| Compound | Space group | Functional | Result |
|---|---|---|---|
| ZnAuZrMg | No. 216 | DFT (r2SCAN) | Im ε$_{inter}$ at ħω = 0.5 eV 3.7; Im ε$_{inter}$ at ħω = 0.75 eV 14; Im ε$_{inter}$ at ħω = 1 eV 29; Im ε$_{inter}$ at ħω = 1.25 eV 35; Im ε$_{inter}$ at ħω = 1.5 eV 24; Im ε$_{inter}$ at ħω = 2 eV 15 |
| Sr2CoFeO6 | Cmmm | r2SCAN+U | Im ε$_{inter}$ at ħω = 0.5 eV 13; Im ε$_{inter}$ at ħω = 0.75 eV 7.1; Im ε$_{inter}$ at ħω = 1 eV 8.6; Im ε$_{inter}$ at ħω = 1.25 eV 11; Im ε$_{inter}$ at ħω = 1.5 eV 8.4; Im ε$_{inter}$ at ħω = 2 eV 8.6 |
| Fe6Zn2C | P4/mmm | DFT (r2SCAN) | Im ε$_{inter}$ at ħω = 0.5 eV 82; Im ε$_{inter}$ at ħω = 0.75 eV 41; Im ε$_{inter}$ at ħω = 1 eV 27; Im ε$_{inter}$ at ħω = 1.25 eV 26; Im ε$_{inter}$ at ħω = 1.5 eV 32; Im ε$_{inter}$ at ħω = 2 eV 18 |
| RuRh6Pt | P4/mmm | DFT (r2SCAN) | Im ε$_{inter}$ at ħω = 3 eV 17; Im ε$_{inter}$ at ħω = 5 eV 3.9 |
| cubic double perovskite barium bismuth oxide | - | DFT (r2SCAN) | Im ε$_{inter}$ at ħω = 0.5 eV 0.00; Im ε$_{inter}$ at ħω = 0.75 eV 0.00; Im ε$_{inter}$ at ħω = 1 eV 0.07; Im ε$_{inter}$ at ħω = 1.25 eV 31; Im ε$_{inter}$ at ħω = 1.5 eV 11; Im ε$_{inter}$ at ħω = 2 eV 2.1 |
| AlRu$_{3}$Y$_{2}$ | No. 166 | DFT (r2SCAN) | Im ε$_{inter}$ at ħω = 0.5 eV 73; Im ε$_{inter}$ at ħω = 0.75 eV 66; Im ε$_{inter}$ at ħω = 1 eV 48; Im ε$_{inter}$ at ħω = 1.25 eV 41; Im ε$_{inter}$ at ħω = 1.5 eV 31; Im ε$_{inter}$ at ħω = 2 eV 22 |
| Al$_{7}$Pt$_{4}$Mg$_{3}$ | No. 12 | DFT (r2SCAN) | Im ε$_{inter}$ at ħω = 0.5 eV 120; Im ε$_{inter}$ at ħω = 0.75 eV 78; Im ε$_{inter}$ at ħω = 1 eV 48; Im ε$_{inter}$ at ħω = 1.25 eV 36; Im ε$_{inter}$ at ħω = 1.5 eV 29; Im ε$_{inter}$ at ħω = 2 eV 20 |
| Ga$_{3}$Ca$_{2}$Sr | No. 65 | DFT (r2SCAN) | Im ε$_{inter}$ at ħω = 3 eV 7.7; Im ε$_{inter}$ at ħω = 5 eV 4.3 |
| Pt$_{2}$Ba$_{6}$S | No. 148 | DFT (r2SCAN) | Im ε$_{inter}$ at ħω = 0.5 eV 26; Im ε$_{inter}$ at ħω = 0.75 eV 18; Im ε$_{inter}$ at ħω = 1 eV 14; Im ε$_{inter}$ at ħω = 1.25 eV 11; Im ε$_{inter}$ at ħω = 1.5 eV 8.5; Im ε$_{inter}$ at ħω = 2 eV 4.6 |
| AlAu$_{2}$Mg | No. 225 | DFT (r2SCAN) | Im ε$_{inter}$ at ħω = 3 eV 4.5; Im ε$_{inter}$ at ħω = 5 eV 2.6 |
| Sr2Rh4InSn3 | P-4m2 | DFT (r2SCAN) | Im ε$_{inter}$ at ħω = 3 eV 7.3; Im ε$_{inter}$ at ħω = 5 eV 4.9 |
| La6Ge3N2 | I4/mmm | DFT (r2SCAN) | Im ε$_{inter}$ at ħω = 0.5 eV 23; Im ε$_{inter}$ at ħω = 0.75 eV 14; Im ε$_{inter}$ at ħω = 1 eV 14; Im ε$_{inter}$ at ħω = 1.25 eV 15; Im ε$_{inter}$ at ħω = 1.5 eV 12; Im ε$_{inter}$ at ħω = 2 eV 13 |